{"formula": "TiTa₄Mo", "sg": "C2/m", "xc": "HSE", "volume [Å³/atom]": 17.5}
{"formula": "CsLaSiSe₄", "sg": "P2₁", "xc": "r2SCAN+rVV10", "hole mass (along b) [m_e]": 0.30, "hole mass (at 2° from a) [m_e]": 5.9, "hole mass (at 2° from the normal to the ab plane) [m_e]": 22}
{"formula": "Ca₂YAg", "sg": "P4mm", "xc": "r²SCAN", "magnetisation [T]": 0.057, "spin polarisation at Fermi level [%]": 26}
{"formula": "ScV₂", "sg": "I4/mmm", "xc": "r2SCAN + spin-orbit coupling", "magnetic anisotropy constant [MJ/m³]": 0.23, "magnetic anisotropy energy [meV per magnetic atom]": 0.038}
{"formula": "EuGdMg2", "sg": "P4/mmm", "xc": "r²SCAN", "plasma frequency [eV]": 2.29, "rms Fermi velocity [×10⁵ m/s]": 2.61, "resistivity times mean free path [×10⁻¹⁶ Ω m²]": 28.0, "lowest plasma frequency [eV]": 2.05, "highest plasma frequency [eV]": 2.41, "resistivity times mean free path along best axis [×10⁻¹⁶ Ω m²]": 25.9}
{"formula": "Cs2AgAuTe2", "sg": "P-6m2", "case": "(11-20) surface, 9.5 Å film", "xc": "revTPSS", "surface electron affinity [eV]": 2.07}
{"formula": "monolayer MoSe2 on Ag(111)", "xc": "r2SCAN+rVV10", "unrelaxed work of separation [J/m²]": 0.711, "spacing [Å]": 2.764, "work function of the contact [eV]": 4.525, "change of vacuum level on adding the sheet [eV]": -0.274}
{"formula": "Cu₂RhF₆", "sg": "Pnnm", "xc": "r²SCAN", "rms displacement along one axis at 0 K (Cu) [Å]": 0.047, "rms displacement along one axis at 0 K (Rh) [Å]": 0.036, "rms displacement along one axis at 0 K (F) [Å]": 0.065}
{"formula": "SrLaI₄", "sg": "C2/c", "case": "(111̄) slab, I termination above I and La", "xc": "r2SCAN+rVV10", "outer atoms move out from slab middle (I) [Å]": 0.01}
{"formula": "La₁₂ZnSi₅", "sg": "Immm", "xc": "r²SCAN", "permittivity at 633 nm (ε1)": -2.9, "permittivity at 633 nm (ε2)": 22}
{"formula": "RuAl(110)/single-layer WSe₂ junction", "xc": "r2SCAN+rVV10", "unrelaxed work of separation [J/m²]": 1.163, "spacing [Å]": 2.573, "work function of the contact [eV]": 4.847, "change of vacuum level on adding the sheet [eV]": -0.545}
{"formula": "Ta2MnPt9", "sg": "P4/mmm", "xc": "r²SCAN", "nearest neighbours (Ta–Pt) [Å]": 2.70, "nearest neighbours (Pt–Pt) [Å]": 2.78, "nearest neighbours (Mn–Pt) [Å]": 2.80}